compound & symmetry & functional & result \\
\hline
Ni3S4 & C2/m & revTPSS & electronic DOS in a window of about ±0.2 eV centered on the Fermi energy 0.600 states/eV per atom \\
RbCuHfSe$_3$ & P2$_1$/m & r²SCAN+rVV10 & avg. Bader vol. (Rb) 27.2 Å3; avg. Bader vol. (Cu) 13.6 Å3; avg. Bader vol. (Hf) 13.2 Å3; avg. Bader vol. (Se) 32.4 Å3 \\
Rb$_2$Mn(HPO$_4$)(H$_2$PO$_4$)F$_2$ & P2$_1$ & r²SCAN+U & E$_{form}$ -2.26 eV atom⁻¹ \\
LaRh$_3$PtB (10$\bar{1}$0) surface & P6/mmm & r2SCAN & surface energy 1.71 J m-2 \\